Ca₂Pt₃Ge [No. 166] / r2SCAN meta-GGA / unit cell volume (hexagonal axes) 331.9 Å³ / number of atoms in the cell 18
Na₂LiNiSbO₅ [No. 2] / r2SCAN+U / unit cell volume (20 atoms) 213.2 Å³
La₂ZnPtO₆ [No. 14] / DFT (PBEsol) / unit cell volume (20 atoms) 249.4 Å³ / volume per atom 12.47 Å³
GdYP₂ [No. 166] / DFT (PBEsol) / unit cell volume (hexagonal axes, 12 atoms) 267.5 Å³